Calculated properties

1. trigonal Na₃C₄S (P3m1, #156): r2SCAN+rVV10 minimum ħω_p over polarizations 0.06 eV, principal plasma energy ratio ħω_p,mid/ħω_p,max 1, solar absorptance of a flat surface 65 %, visible light transmittance of a film 10 nm thick 78 %, LSPR quality factor −ε′/ε″ (λ = 1064 nm) 2.04, 1064 nm reflectivity 60 %
2. hexagonal CuSr (P6₃/mmc, #194): r2SCAN+rVV10 minimum Cu–Cu interatomic distance 2.47 angstrom, NN Sr–Cu separation 3.17 angstrom
3. rhombohedral Sn₄AgCo₂ (R-3m, #166): HSE06 cell volume per atom 19.3 Å³ per atom
4. rhombohedral SrTiB₂O₆ (R-3, #148): r2SCAN stiffness matrix element C15 -19.6 GPa
5. tetragonal PtLa₅Se₄ (I4/mmm, #139): r2SCAN+rVV10 N(E_F) 0.58 per eV per atom
6. tetragonal PtFe₇ (I4/mmm, #139): r2SCAN+rVV10 cell volume per atom 12.2 Å³ per atom
7. orthorhombic barium metasilicate, conduction-band electrons: HSE06+SOC thermoelectric power (TEP) at 600 K with doping of 1e+18 per cubic centimetre -476 μV K⁻¹, thermoelectric power (TEP) at 600 K with doping of 1e+19 per cubic centimetre -281 μV K⁻¹, thermoelectric power (TEP) at 600 K with doping of 1e+20 per cubic centimetre -113 μV K⁻¹
8. tetragonal ruthenium oxide (P4₂/mnm, #136): PBEsol+DMFT largest screened d-shell local moment in the paramagnetic phase 0.689 Bohr magnetons, highest instantaneous on-site magnetic moment of the d electrons 1.673 Bohr magnetons, quasiparticle mass enhancement factor m*/m_b 1.722